| compound | space group | method | result |
|---|---|---|---|
| Cs2KPaSe4 (cesium potassium protactinium selenide) | No. 10 | r²SCAN+rVV10 | modulus of rigidity 15.3 GPa; E 38.7 GPa; Poisson's ratio ν 0.26; density 4.98 g/cm3; hydrostatic bulk modulus 26.9 GPa; Ranganathan–Ostoja-Starzewski anisotropy index 0.65 |
| Sc2Ti2N3 (scandium titanium nitride) | No. 12 | r2SCAN | modulus of rigidity 138 GPa; E 333 GPa; Poisson's ratio ν 0.21; density 4.50 g/cm3; hydrostatic bulk modulus 189 GPa; Ranganathan–Ostoja-Starzewski anisotropy index 0.18 |
| C11H15NO2 | P21 | r²SCAN+rVV10 | modulus of rigidity 5.8 GPa; E 15.3 GPa; Poisson's ratio ν 0.32; density 1.35 g/cm3; hydrostatic bulk modulus 13.7 GPa; Ranganathan–Ostoja-Starzewski anisotropy index 3.5 |
| Hf4AsN4Te | No. 47 | r2SCAN | modulus of rigidity 58 GPa; E 151 GPa |